First-principles data

| crystal | symmetry | case | functional | remark | average distance from the Yb site to its 4 nearest neighbors [Å] |
|---|---|---|---|---|---|
| BaYbCu2Se2F2 | P4mm | on the lattice of BaEuCu2Se2F2 | DFT-PBEsol | doubtful: the pseudopotential, basis or grid may have caused an error | 2.299 |